Crystal & Space group & Functional & Result \\
\hline
tetragonal AuNi$_{2}$Fe & No. 139 & r2SCAN meta-GGA & N(E$_{F}$) 0.51 per eV per atom \\
monoclinic Cr$_{5}$Sr$_{5}$O$_{14}$ & No. 8 & r2SCAN meta-GGA & largest atom-resolved magnetic moment 2.24 μB; μ_0M_s 0.00 T; absolute DOS spin polarization at E$_{F}$ 91 %; energy gain of the FM state over the most stable alternative spin configuration -78 meV per magnetic atom \\
rhombohedral SnSrSe$_{2}$(10$\bar{1}$1) & No. 166 & r2SCAN+rVV10 & specific surface energy 0.5 J/m² \\
Ca6MgAg & I4/mmm & r2SCAN meta-GGA & electric field gradient (EFG) V$_{zz}$ at magnesium nuclei -0.24 ×10²¹ V/m²; asymmetry parameter of the electric field gradient at Mg 0.00; unsigned quadrupole coupling constant (QCC) of Mg 1.13 MHz; Mg NQR frequency ν$_{NQR}$ (highest line) 0.339 MHz; electric field gradient (EFG) V$_{zz}$ at silver nuclei 2.48 ×10²¹ V/m²; asymmetry parameter of the electric field gradient at Ag 0.00 \\